formula, symmetry, system, theory, result
orthorhombic ordered Cs0.25K0.5Li0.25Br, Cmcm, -, r2SCAN + SOC, SOC-induced valence-band spin splitting 0.00 meV; k-linear spin-splitting coefficient of the valence band 0.00 eV Å; energy separation of the spin-split conduction bands 0.00 meV; conduction-band spin-splitting coefficient α 0.00 eV Å
half-Heusler zirconium nickel stannide, -, B_Sn center, DFT-HSE06, (0/1−) thermodynamic transition level above the valence band edge 0.03 eV; (0/1−) thermodynamic transition level below the conduction band edge 0.55 eV
Ba6AuSn2, P21/c, -, DFT-r2SCAN, theoretical E_gap with SO coupling 0.00 eV
monoclinic TiTa2C2, C2/c, -, DFT-r2SCAN, zz component of the Ti electric-field-gradient tensor in its principal axis system -2.27 ×10²¹ V/m²; EFG asymmetry (Ti) 0.63; magnitude of the Ti quadrupole coupling constant 13.5 MHz; highest nuclear quadrupole resonance frequency of titanium 2.78 MHz; zz component of the C electric-field-gradient tensor in its principal axis system -0.44 ×10²¹ V/m²; EFG asymmetry (C) 0.63
monoclinic Cs2NpB2O7, C2/c, -, r2SCAN shifted to the HSE06 gap, RI (long-wavelength limit) 1.72; electronic contribution to the dielectric constant 2.97; real part of the complex refractive index at 589 nm 1.75; Δn (long-wavelength limit) 0.049; Δn(589 nm) 0.058; reciprocal dispersive power 35
monoclinic InAl2Sb3, Cc, "Mg_Al center, 4a position with (x, y, z) = (0.0, 0.25, 0.5)", r2SCAN+rVV10 with HSE06 band edges, (0/1−) thermodynamic transition level above the valence band edge 0.03 eV; (0/1−) thermodynamic transition level below the conduction band edge 1.59 eV
YPd2Ge2, I4/mmm, "Ge and Pd on each other's sites, charge: 0", DFT-r2SCAN, site-exchange energy for two neighboring atoms 1.60 eV
tetragonal Ti2Mn2CoIrSi2, P-4m2, "(101)-oriented surface, 2 Ti termination above CoIr, from the bulk band edges", DFT-r2SCAN, surface electron affinity (EA) 3.06 eV
hcp rhenium, P63/mmc, -, DFT-r2SCAN, absorptive part of the interband relative permittivity at 3 eV 22; absorptive part of the interband relative permittivity at 5 eV 21
Ruddlesden–Popper Sr3Ti2O7, -, free holes, HSE06 + SOC, Seebeck coefficient α for a doping density of 1e+18/cm³ at 900 K 846 μV K⁻¹; Seebeck coefficient α for a doping density of 1e+19/cm³ at 900 K 648 μV K⁻¹; Seebeck coefficient α for a doping density of 1e+20/cm³ at 900 K 451 μV K⁻¹; Seebeck coefficient α for a doping density of 1e+21/cm³ at 900 K 262 μV K⁻¹
TiFeGa2, P4/mmm, -, DFT-r2SCAN, "ε′(633 nm) -0.41; optical dielectric constant (imaginary part, 633 nm) 18"
monoclinic Y2MnF8, C2/m, for T = 300 K, r2SCAN+U, 50% quantile of the κL-weighted phonon frequency distribution 66 cm^-1; 90% quantile of the κL-weighted phonon frequency distribution 230 cm^-1
tetragonal Sc16Ge11Te, P-4, -, DFT-r2SCAN, bulk modulus K 85 GPa
tetragonal Eu2Pt4AlSi3, P-4m2, -, DFT-r2SCAN, Fermi-level density of states 0.76 per eV per atom
MgCd2Pd3Zn2, Immm, -, PET-MAD-S 1.6 (machine-learned potential), ΔHf -0.45 eV/atom
monoclinic ordered InP0.4As0.6, C2, "(100)-oriented surface, 9.5 Å thin film", DFT-HSE06, average distance from each atom to its closest neighbor 2.574 Å; vertical distance between the film's topmost and bottommost nuclei 8.629 Å; minimum nearest-neighbour distance 2.378 Å